Simulation summary

At the HSE06+SOC level, CB electrons in cubic MgRbBO$_{3}$ (P2$_{1}$3, cubic) shows a Seebeck coefficient S at T = 600 K and doping concentration 1e+18 cm⁻³ of -494 μV K⁻¹, a Seebeck coefficient S at T = 600 K and doping concentration 1e+19 cm⁻³ of -299 μV K⁻¹ and a Seebeck coefficient S at T = 600 K and doping concentration 1e+20 cm⁻³ of -125 μV K⁻¹.
According to HSE06+SOC, CB electrons in orthorhombic K$_{3}$NO$_{4}$ (Pnma, orthorhombic) has a Seebeck coefficient S at T = 600 K and doping concentration 1e+18 cm⁻³ of -510 μV K⁻¹, a Seebeck coefficient S at T = 600 K and doping concentration 1e+19 cm⁻³ of -314 μV K⁻¹ and a Seebeck coefficient S at T = 600 K and doping concentration 1e+20 cm⁻³ of -136 μV K⁻¹.
According to r²SCAN+SOC, holes in triclinic RbC$_{2}$N$_{7}$O$_{6}$ (P-1, triclinic) (remark: The holes are so heavy that they may hop rather than move in bands, which the calculation assumes) has a Seebeck coefficient S at T = 600 K and doping concentration 1e+18 cm⁻³ of 754 μV K⁻¹, a Seebeck coefficient S at T = 600 K and doping concentration 1e+19 cm⁻³ of 555 μV K⁻¹, a Seebeck coefficient S at T = 600 K and doping concentration 1e+20 cm⁻³ of 356 μV K⁻¹ and a Seebeck coefficient S at T = 600 K and doping concentration 1e+21 cm⁻³ of 151 μV K⁻¹.
At the r²SCAN+SOC level, holes in tetragonal AlAgGeSe$_{4}$ (I-4, tetragonal) shows a Seebeck coefficient S at T = 600 K and doping concentration 1e+18 cm⁻³ of 774 μV K⁻¹, a Seebeck coefficient S at T = 600 K and doping concentration 1e+19 cm⁻³ of 576 μV K⁻¹, a Seebeck coefficient S at T = 600 K and doping concentration 1e+20 cm⁻³ of 378 μV K⁻¹ and a Seebeck coefficient S at T = 600 K and doping concentration 1e+21 cm⁻³ of 182 μV K⁻¹.
According to r²SCAN+SOC, CB electrons in tetragonal Bi$_{3}$O$_{2}$Se$_{3}$ (I4/mmm, tetragonal) (remark: The undoped crystal's own electrons and holes change the coefficient by 10 μV/K or more up to 10¹⁸ per cm³ at 300 K, up to 10¹⁹ at 600 K and up to 10²⁰ at 900 K, and the second set's often at heavier doping and lower temperature too. Those values hang on the gap, and on giving electrons and holes the same relaxation time. r2SCAN usually makes a gap too narrow) has a Seebeck coefficient S at T = 600 K and doping concentration 1e+18 cm⁻³ of -144 μV K⁻¹, a Seebeck coefficient S at T = 600 K and doping concentration 1e+19 cm⁻³ of -152 μV K⁻¹ and a Seebeck coefficient S at T = 600 K and doping concentration 1e+20 cm⁻³ of -96 μV K⁻¹.
At the HSE06+SOC level, CB electrons in alpha-WNbLiO$_{6}$ shows a Seebeck coefficient S at T = 600 K and doping concentration 1e+18 cm⁻³ of -810 μV K⁻¹, a Seebeck coefficient S at T = 600 K and doping concentration 1e+19 cm⁻³ of -612 μV K⁻¹, a Seebeck coefficient S at T = 600 K and doping concentration 1e+20 cm⁻³ of -414 μV K⁻¹ and a Seebeck coefficient S at T = 600 K and doping concentration 1e+21 cm⁻³ of -218 μV K⁻¹.
At the HSE06+SOC level, CB electrons in monoclinic CuSrSbTe$_{3}$ (P2$_{1}$/m, monoclinic) shows a Seebeck coefficient S at T = 600 K and doping concentration 1e+18 cm⁻³ of -485 μV K⁻¹, a Seebeck coefficient S at T = 600 K and doping concentration 1e+19 cm⁻³ of -290 μV K⁻¹, a Seebeck coefficient S at T = 600 K and doping concentration 1e+20 cm⁻³ of -123 μV K⁻¹ and a Seebeck coefficient S at T = 600 K and doping concentration 1e+21 cm⁻³ of -45 μV K⁻¹.
At the r²SCAN+SOC level, CB electrons in trigonal CaBa$_{2}$S$_{3}$ (P-3m1, trigonal) shows a Seebeck coefficient S at T = 600 K and doping concentration 1e+18 cm⁻³ of -594 μV K⁻¹, a Seebeck coefficient S at T = 600 K and doping concentration 1e+19 cm⁻³ of -396 μV K⁻¹, a Seebeck coefficient S at T = 600 K and doping concentration 1e+20 cm⁻³ of -206 μV K⁻¹ and a Seebeck coefficient S at T = 600 K and doping concentration 1e+21 cm⁻³ of -62 μV K⁻¹.
At the HSE06+SOC level, CB electrons in trigonal W$_{3}$Se$_{2}$S$_{4}$ (P3m1, trigonal) shows a Seebeck coefficient S at T = 600 K and doping concentration 1e+18 cm⁻³ of -587 μV K⁻¹, a Seebeck coefficient S at T = 600 K and doping concentration 1e+19 cm⁻³ of -389 μV K⁻¹, a Seebeck coefficient S at T = 600 K and doping concentration 1e+20 cm⁻³ of -196 μV K⁻¹ and a Seebeck coefficient S at T = 600 K and doping concentration 1e+21 cm⁻³ of -77 μV K⁻¹.
At the HSE06+SOC level, electrons in Cd2GeAs4 (Pnma) shows a Seebeck coefficient S at T = 600 K and doping concentration 1e+18 cm⁻³ of -466 μV K⁻¹, a Seebeck coefficient S at T = 600 K and doping concentration 1e+19 cm⁻³ of -281 μV K⁻¹, a Seebeck coefficient S at T = 600 K and doping concentration 1e+20 cm⁻³ of -151 μV K⁻¹ and a Seebeck coefficient S at T = 600 K and doping concentration 1e+21 cm⁻³ of -35 μV K⁻¹.
At the HSE06+SOC level, holes in cubic AlF$_{3}$ (Pm-3m, cubic) shows a Seebeck coefficient S at T = 600 K and doping concentration 1e+18 cm⁻³ of 858 μV K⁻¹, a Seebeck coefficient S at T = 600 K and doping concentration 1e+19 cm⁻³ of 660 μV K⁻¹, a Seebeck coefficient S at T = 600 K and doping concentration 1e+20 cm⁻³ of 461 μV K⁻¹ and a Seebeck coefficient S at T = 600 K and doping concentration 1e+21 cm⁻³ of 263 μV K⁻¹.
At the HSE06+SOC level, CB electrons in orthorhombic Ir$_{2}$NbScSb$_{2}$ (Pmn2$_{1}$, orthorhombic) shows a Seebeck coefficient S at T = 600 K and doping concentration 1e+18 cm⁻³ of -577 μV K⁻¹, a Seebeck coefficient S at T = 600 K and doping concentration 1e+19 cm⁻³ of -382 μV K⁻¹, a Seebeck coefficient S at T = 600 K and doping concentration 1e+20 cm⁻³ of -202 μV K⁻¹ and a Seebeck coefficient S at T = 600 K and doping concentration 1e+21 cm⁻³ of -60 μV K⁻¹.
At the HSE06+SOC level, holes in ximengite (BiPO$_{4}$) shows a Seebeck coefficient S at T = 600 K and doping concentration 1e+18 cm⁻³ of 782 μV K⁻¹, a Seebeck coefficient S at T = 600 K and doping concentration 1e+19 cm⁻³ of 583 μV K⁻¹, a Seebeck coefficient S at T = 600 K and doping concentration 1e+20 cm⁻³ of 385 μV K⁻¹ and a Seebeck coefficient S at T = 600 K and doping concentration 1e+21 cm⁻³ of 192 μV K⁻¹.
According to HSE06+SOC, CB electrons in tetragonal Bi$_{2}$O$_{2}$Te (I4/mmm, tetragonal) has a Seebeck coefficient S at T = 600 K and doping concentration 1e+18 cm⁻³ of -16 μV K⁻¹, a Seebeck coefficient S at T = 600 K and doping concentration 1e+19 cm⁻³ of -42 μV K⁻¹ and a Seebeck coefficient S at T = 600 K and doping concentration 1e+20 cm⁻³ of -108 μV K⁻¹.
According to HSE06+SOC, CB electrons in cotunnite-type PbBr$_{2}$ (Pnma, orthorhombic) has a Seebeck coefficient S at T = 600 K and doping concentration 1e+18 cm⁻³ of -757 μV K⁻¹, a Seebeck coefficient S at T = 600 K and doping concentration 1e+19 cm⁻³ of -559 μV K⁻¹, a Seebeck coefficient S at T = 600 K and doping concentration 1e+20 cm⁻³ of -360 μV K⁻¹ and a Seebeck coefficient S at T = 600 K and doping concentration 1e+21 cm⁻³ of -165 μV K⁻¹.
According to HSE06+SOC, CB electrons in orthorhombic SiS (Cmc2$_{1}$, orthorhombic) has a Seebeck coefficient S at T = 600 K and doping concentration 1e+18 cm⁻³ of -529 μV K⁻¹, a Seebeck coefficient S at T = 600 K and doping concentration 1e+19 cm⁻³ of -333 μV K⁻¹ and a Seebeck coefficient S at T = 600 K and doping concentration 1e+20 cm⁻³ of -153 μV K⁻¹.